ε-FeSi (P213), neutral Si-site vacancy, silicon-rich environment / DFT-r2SCAN / formation enthalpy 2.3 eV
La2MnSnSe5 (Cmc21) / r²SCAN+rVV10 / B/G 2.24 / longitudinal sound velocity 3.92 km/s / shear sound velocity 2.07 km/s / vm 2.31 km/s / Debye temperature 233 K / κph,min 0.51 W/m·K
Mn3AlC (Pm-3m) / DFT-PBEsol / formation energy -0.2 eV/atom
MoPt2-type VNi2, under biaxial strain of +2.4% in the (001) plane / HISS / theoretical Eg 0.0 eV
ScCuSn2 (Cmcm) / DFT-r2SCAN / real dielectric function ε1(633 nm) -3.1 / ε2 at 633 nm 24
Li2PdP4O12 (P-1) / DFT-HSE06 / theoretical direct gap Eg^dir 4.12 eV / theoretical Eg (with SOC) 4.03 eV
SrIrAuGa2 (P4/nmm) / DFT-r2SCAN / small-sphere absorption in water over the 400–700 nm range 22 μm²/μm³ / small-sphere absorption in water over the 700–1350 nm range 4.9 μm²/μm³
InSbO4 (P21/c), interstitial Sb, in the growth that favours it most / r²SCAN with HSE06 band edges / energy of formation for net charge +3 with the electron chemical potential at the VBM -3.05 eV / energy of formation for net charge +2 with the electron chemical potential at the VBM -0.52 eV / energy of formation for net charge +1 with the electron chemical potential at the VBM 2.12 eV / energy of formation for net charge 0 with the electron chemical potential at the VBM 4.83 eV
CaNpCl6 (C2/m) / DFT-HSE06 / theoretical Eg 3.6 eV
In3GaP4 (P-43m), Sn on the In site, Δμ at the growth limit of lowest defect ΔHf / r²SCAN with HSE06 band edges / energy of formation for net charge +1 with the electron chemical potential at the VBM -0.84 eV / energy of formation for net charge 0 with the electron chemical potential at the VBM 0.72 eV
Pb2NiPaS5 (Cmc21) / DFT-r2SCAN / E above hull 20 meV/atom / cohesive energy (E_coh) 4.53 eV/atom / crystallographic density Dx 6.72 g/cm^3 / ΔHf (incl. SOC) -0.988 eV/atom
MgPd3Au3 (P63/m), Cd on the Pd site, substituted fraction x = 1/12 / DFT-PBEsol / mean density of states in a window of roughly ±0.4 eV centred on EF 0.357 states/eV per atom
Rb4CuSi2O7 (P-1), neutral O-site vacancy (site 3 of 4), 28-site supercell, all Δμ = 0 relative to the elemental phases / DFT-PBEsol / formation enthalpy 5.4 eV
CsUWO6 (Imma) / r²SCAN+U / E above hull 0.0 meV/atom / crystallographic density Dx 6.86 g/cm^3
Ca2Co (C2/m) / r²SCAN+rVV10 / net magnetic moment μ 0.0 μB/atom
HFeO2 (P1), Zn on the Fe site (site 2 of 2), substituted fraction x = 1/16 / r²SCAN+rVV10 / maximum site-projected spin moment 3.950 Bohr magnetons